Simulation summary

| crystal | space group | case | method | remark | result |
|---|---|---|---|---|---|
| Ba3In2As4 | C2/c | - | r²SCAN+rVV10 | - | computed band gap E_g 1.15 eV |
| Sc5In2Si2 | Cmce | - | r2SCAN | - | avg. Bader vol. (Sc) 12.7 Å³; avg. Bader vol. (In) 36.1 Å³; avg. Bader vol. (Si) 28.1 Å³ |
| V2B3 | Cmcm | Si in dilute solid solution | r2SCAN | it replaces V; with a chemical potential of -1.53 eV for the replaced atom | E_sol relative to the pure solute element 1.99 eV |
| CaAsP | Pm | - | r2SCAN | - | rms vibrational amplitude of calcium along a single axis at T = 298 K 0.099 Å; rms vibrational amplitude of arsenic along a single axis at T = 298 K 0.096 Å; rms vibrational amplitude of phosphorus along a single axis at T = 298 K 0.099 Å |